Within GLLB-SC, tetragonal KGa3 (space group I-4m2) is found to have a calculated excess of the least direct gap over the band gap in GLLB-SC of 0.11 eV.